DFT results

When Ca2Y (space group P-3m1) is calculated with DFT (r2SCAN), the density is 2.38 g/cm³, the energy above competing phases is 93 meV/atom, the cohesive energy is 2.67 eV/atom and the states at Fermi level is 1.30 per eV per atom.
We ran DFT (r2SCAN) on AlSbO4 (space group I41md) (at 600 K) and found that its cubic forces at classical thermal displacements percent of harmonic is 16, its four phonon percent of heat carrying phonons scattering is 4 and its tunnelling percent of conductivity is 5.
When YPt$_{5}$As (space group P4/mmm, no. 123) is calculated with OFR2, the volume is 16.8 Å³ per atom.
We ran DFT (r2SCAN) on the (100) surface of LaRhSi (space group P213) (ending in Si over La) and found that its surface energy is 1.46 J/m².